First-principles data

Cu(111) on Mo2C(111) (ζ-Fe2N structure) by r2SCAN+rVV10 → work of separation 3.08 J/m², work of adhesion (at most twice the metal's surface energy) 3.08 J/m², contact angle 48.7 degrees, spacing 1.32 Å [measured: Cu on Mo2C: work of adhesion = 2.5 J/m² (1373 K, liquid metal, nonreactive, contact angle)]
Ti2AlC(0001) deposited on Nb4O5(101) by r2SCAN+rVV10 → work of separation 3.31 J/m², shortest distance across 1.98 Å, contact potential 1.51 eV
CuAlS2(110) deposited on ScTaO4(110) by r2SCAN+rVV10 → work of separation 1.27 J/m², shortest distance across 1.79 Å, interface dipole 1.05 eV
TmAu(110) deposited on ZnGeN2(010) by r2SCAN+rVV10 (remark: this method failed a lab check: work of separation) → work of separation 2.44 J/m²